Calculated properties

When the tetragonal Ta4N5 (001)/δ-NbN (100) interface is calculated with r2SCAN+rVV10, the work of separation W_sep is 3.58 J m-2, the minimum interfacial distance is 2.11 Å and the contact potential difference Φ(Ta4N5) − Φ(NbN) is -0.0376 eV.

We ran r2SCAN+rVV10 on the hexagonal AuSn (10-10)/hexagonal WC (10-10) interface and found that its work of separation W_sep is 1.92 J m-2, its minimum interfacial distance is 2.12 Å and its contact potential difference Φ(AuSn) − Φ(WC) is -1.08 eV.

We ran r2SCAN+rVV10 on the rhombohedral Fe2O3 (01-12)/α-Cr2O3 (01-12) interface, lattice match 2 and found that its work of separation W_sep is 3.24 J m-2, its minimum interfacial distance is 1.93 Å and its interface dipole potential is 0.187 eV.

When the bcc Li (110)/tetragonal Ti4O5 (101) interface, lattice match 4 is calculated with r2SCAN+rVV10, the work of separation W_sep is 2.38 J m-2, the minimum interfacial distance is 1.82 Å and the contact potential difference Φ(Li) − Φ(Ti4O5) is -1.16 eV.

When the tetragonal CuGaTe2 (110)/chalcopyrite CuAlTe2 (110) interface is calculated with r2SCAN+rVV10, the ideal work of separation is 1.03 J m-2, the minimum distance across the interface is 2.55 Å and the interface dipole energy is -0.05 eV.

We ran r2SCAN+rVV10 on the orthorhombic SrBi2Ta2O9 (100)/trigonal BaMg2As2 (0001) interface and found that its work of separation W_sep is 1.40 J m-2, its minimum interfacial distance is 1.96 Å and its interface dipole potential is 1.14 eV.

We ran r2SCAN+rVV10 on the hexagonal Al5C3N (0001)/γ-Bi2MoO6 (110) interface and found that its work of separation W_sep is 0.927 J m-2, its minimum interfacial distance is 1.86 Å and its interface dipole potential is -0.239 eV.

When the trigonal BiPO4 (0001)/hexagonal InN (0001)A interface is calculated with r2SCAN+rVV10, the work of separation W_sep is 1.68 J m-2 and the minimum interfacial distance is 2.13 Å.

We ran r2SCAN+rVV10 on Pnma PbBr2(001) on R-3c Al2O3(01-12), fit 2 and found that its work of separation W_sep is 0.502 J m-2, its minimum interfacial distance is 2.64 Å and its interface dipole potential is 0.0607 eV.

When the tetragonal Mo3B2 (100)/6H SiC (10-10) interface is calculated with r2SCAN+rVV10 (remark: this method failed a lab check: work of separation), the work of separation W_sep is 3.92 J m-2.

We ran r2SCAN+rVV10 on Y (0001)/Li3PO4 (010) (lithiophosphate structure) (remark: this method failed its lab check) and found that its work of separation W_sep is 0.78 J m-2, its Wad (capped at 2γ_metal) is 0.78 J m-2 and its contact angle θ is 111 deg.

When the cubic BeS (110)/cubic MgAl2O4 (110) interface is calculated with r2SCAN+rVV10, the work of separation W_sep is 1.37 J m-2, the minimum interfacial distance is 1.57 Å and the interface dipole potential is 1.02 eV.